Calculated properties

* film of CuAu(101) on NbC(001): r2SCAN+rVV10 work of separation 2.10 J/m^2, adhesion work (no more than twice the surface energy of the metal) 2.10 J/m^2, contact angle 61 deg, vertical distance across the interface 2.37 Å
* VRhPt2 (Ama2, No. 40): r²SCAN V-site μ_spin magnitude (incl. SOC) 0.85 μ_B, Rh-site μ_spin magnitude (incl. SOC) 0.42 μ_B, Pt-site μ_spin magnitude (incl. SOC) 0.13 μ_B, net spin magnetic moment including spin–orbit interaction 0.25 μB per formula unit
* Li4OsH6 (R-3c): r²SCAN K/μ 0.79, longitudinal speed of sound 3.63 km/s, transverse sound velocity 2.49 km/s, average acoustic velocity 2.71 km/s, Debye temperature θD 390 K, minimum lattice thermal conductivity 1.1 W/m-K
* NbMnPt4Al2 (P4/mmm): PET-OMat-S (machine-learned potential) (remark: not the ground state) ΘD (elastic) 276.5 K
* Cu4Zn3Al2 (P-3m1, No. 164): r²SCAN Cu 3d PDOS per atom integrated over occupied states 9.8, occupied Cu 3d band centre relative to EF -4.03 eV, Zn 3d PDOS per atom integrated over occupied states 10, occupied Zn 3d band centre relative to EF -8.19 eV, Al 3p PDOS per atom integrated over occupied states 3.2, occupied Al 3p band centre relative to EF -4.33 eV
* Ba4Au9Al13 (P-6m2, No. 187): r²SCAN atomic volume 20.9 Å³/atom
* beta-HgS (F-43m, No. 216): GGA-PBEsol unit-cell parameter a 5.889 Å, mass density 7.566 g/cm3, average nearest-neighbor distance 2.550 Å, avg. distance from S to its 4 NNs 2.550 Å [experimental value: a = 5.85 Å (zincblende, 300 K), density 7.712 g/cm³ (metacinnabar, X-ray)]
* Fe4Co (P-3m1, No. 164), Ni on the Fe site (site 3 of 4), Ni doping level: 4.17%: GGA-PBEsol DOS near EF (about ±0.4 eV) 1.465 states/eV per atom
* Pt8Cu2Ga (C2/m): r²SCAN Pt 5d contribution to N(EF) in states per eV per Pt atom 0.78, Cu 3d contribution to N(EF) in states per eV per Cu atom 0.24, Ga 4s contribution to N(EF) in states per eV per Ga atom 0.051, Ga 4p contribution to N(EF) in states per eV per Ga atom 0.16
* Rb2TlNbCl6 (I4/m, No. 87): r2SCAN+rVV10 formation energy from the elements -1.79 eV/atom
* YTiAs (P4/nmm, No. 129): r²SCAN real part of the dielectric constant at a wavelength of 633 nm 3.4, imaginary relative permittivity (2nk) at 633 nm 12
* Ca2Ni4GeSi3 (P-4m2, No. 115): r²SCAN bulk modulus B0 117 GPa
* Sr2YAlS5 (Cmc21, No. 36), (010) face, S-terminated, with S beneath: r²SCAN surface energy 0.52 J/m^2
* Sc2RhZn3 (R-3m, No. 166): HSE calculated band gap 0.00 eV
* Rh2AuSn2 (P4/mbm): r²SCAN real part of the dielectric constant at a wavelength of 633 nm 7.3, imaginary relative permittivity (2nk) at 633 nm 16
* Sc3TaCo4 (Pmmm): r²SCAN average Bader volume of Sc 10.6 Å³, average Bader volume of Ta 15.4 Å³, average Bader volume of Co 18.6 Å³